DFT results

1. NaSbTe2 in P1, P1 order with 58% unlike pairs: HSE06 ΔHf -0.49 eV/atom
2. SrBiO4B in P2_1/c: r2SCAN shifted to the HSE06 gap + spin-orbit coupling E_onset (direct absorption, α = 1/μm) 4.32 eV, computed absorption onset relative to the band gap 0.08 eV, E_onset (direct absorption, α = 10/μm) 4.57 eV, direct optical absorption coefficient α at λ = 589 nm 0.00 per μm, ideal solar cell efficiency η (thickness L = 0.5 μm, direct absorption) 0.0 %
3. Al7ZnLa2 in P4mm: r2SCAN ΔHf -0.43 eV/atom
4. In5Se6 in C2/m: r2SCAN+rVV10 average Bader volume of In 18.8 Å³, average Bader volume of Se 30.4 Å³